Computed values

Be1 Se2 Te4 Zn5 (P3m1) by r2SCAN meta-GGA => electron effective mass 0.16 m_e
Cl4 N1 V1 (P-1) by r2SCAN+U+rVV10 => electron effective mass 12.00 m_e
C14H8Ag2N8 (P-1) by r2SCAN+rVV10 => electron effective mass 1.60 m_e
Se4 Sn1 Y2 (Cmcm) by r2SCAN+rVV10 => electron effective mass 0.60 m_e
F2 K3 Na1 O6 P2 (P-3m1) by r2SCAN meta-GGA => electron effective mass 0.53 m_e
AgCoO3 (P-1) by r2SCAN+U => electron effective mass 1.90 m_e
Cu2 Mg1 O4 (Fd-3m) by r2SCAN meta-GGA => electron effective mass 0.70 m_e
Cs1 F6 Li1 Pt1 (P312) by r2SCAN meta-GGA (remark: doubtful) => electron effective mass 4.99 m_e